Calculated properties

Q: What does PBEsol give for hcp nickel?
A: The average current spin polarisation with electron–phonon scattering alone is 85 %, the largest phonon-limited transport spin polarisation along any direction is 87 %, the abs(mean current spin polarization), e–ph scattering only is 85 % and the minimum eigenvalue of the electron-phonon resistivity tensor ρ_e-ph at 300 K is 2.21 μΩ-cm.

Q: What does PBEsol give for Ni3Pt7 (space group C2/m)?
A: The average current spin polarisation with electron–phonon scattering alone is 27 %, the largest phonon-limited transport spin polarisation along any direction is 34 %, the abs(mean current spin polarization), e–ph scattering only is 27 % and the minimum eigenvalue of the electron-phonon resistivity tensor ρ_e-ph at 300 K is 10.65 μΩ-cm.